Simulation summary

Y2NiIn3 (Pmm2)
functional: DFT-r2SCAN
ρλ figure of merit along the worst transport axis: 36.8 ×10⁻¹⁶ Ω m²

hexagonal Y3NiAl3Si2 (P-62m)
functional: DFT-r2SCAN
ρλ figure of merit along the worst transport axis: 32.8 ×10⁻¹⁶ Ω m²

tetragonal Sr2Pt4AgIn3 (P-4m2)
functional: DFT-r2SCAN
ρλ figure of merit along the worst transport axis: 20.2 ×10⁻¹⁶ Ω m²

Nb5Al3 (I4/mcm)
functional: DFT-r2SCAN
ρλ figure of merit along the worst transport axis: 31.1 ×10⁻¹⁶ Ω m²

tetragonal PdAgSn (P4/nmm)
functional: DFT-r2SCAN
ρλ figure of merit along the worst transport axis: 12.7 ×10⁻¹⁶ Ω m²

Hf3TaB4 (Pm)
functional: DFT-r2SCAN
ρλ figure of merit along the worst transport axis: 22.3 ×10⁻¹⁶ Ω m²

CuAuZn3 (P21/m)
functional: DFT-r2SCAN
ρλ figure of merit along the worst transport axis: 12.4 ×10⁻¹⁶ Ω m²

monoclinic Rh2Pt5Cu2 (C2/m)
functional: DFT-r2SCAN
ρλ figure of merit along the worst transport axis: 15.2 ×10⁻¹⁶ Ω m²

orthorhombic YPd6Zn6 (Immm)
functional: DFT-r2SCAN
ρλ figure of merit along the worst transport axis: 15.2 ×10⁻¹⁶ Ω m²

monoclinic Pd5Ge (C2/m)
functional: DFT-r2SCAN
ρλ figure of merit along the worst transport axis: 14.2 ×10⁻¹⁶ Ω m²

tetragonal CaMg4Sn5 (P4/mmm)
functional: DFT-r2SCAN
ρλ figure of merit along the worst transport axis: 15.2 ×10⁻¹⁶ Ω m²

orthorhombic La3Au4Ga4 (Immm)
functional: DFT-r2SCAN
ρλ figure of merit along the worst transport axis: 31.3 ×10⁻¹⁶ Ω m²